Simulation summary

When CdNa₆Br₂Cl₆ (Fm3̄m) is calculated with r2SCAN+rVV10, the unit cell volume is 1456 Å³ and the number of formula units Z is 4.

When Ga₃In₃As₂Sb₄ (P3m1) is calculated with PBEsol, the unit cell volume (12 atoms) is 354.1 Å³.

When NiSr₂F₆ (P3̄m1) is calculated with PBEsol, the unit cell volume is 111.8 Å³, the number of formula units Z is 1 and the volume per atom is 12.43 Å³.

We ran LAK on MgPb₄S₅ (I4) and found that its unit cell volume (20 atoms) is 532.6 Å³.

When OsCoFe₂ (Fm3̄m) is calculated with r2SCAN+rVV10, the unit cell volume is 199.0 Å³ and the number of atoms in the cell is 16.

When Li3AgC4 (C2/m) is calculated with r2SCAN, the unit cell volume is 224.8 Å³ and the number of atoms in the cell is 16.

When Ga₂C (P2/m) is calculated with r2SCAN, the unit cell volume (72 atoms) is 1182 Å³.

We ran PBE on CuIrB (Fdd2) and found that its unit cell volume (48 atoms) is 571.7 Å³.

We ran r2SCAN on GaSi₃N₅ (Pna2₁) and found that its unit cell volume is 391.3 Å³ and its number of atoms in the cell is 36.

We ran PBEsol on Ti₂LaCsSe₆ (P6̄m2) and found that its unit cell volume is 239.6 Å³, its number of atoms in the cell is 10 and its volume per atom is 23.96 Å³.

We ran r2SCAN on Sr6CdZr(BO3)6 (R-3) and found that its unit cell volume (hexagonal axes) is 1211 Å³ and its number of atoms in the cell is 96.

When Mn₂MgB₆ (Immm) is calculated with r2SCAN, the unit cell volume is 159.5 Å³, the number of formula units Z is 2 and the volume per atom is 8.860 Å³.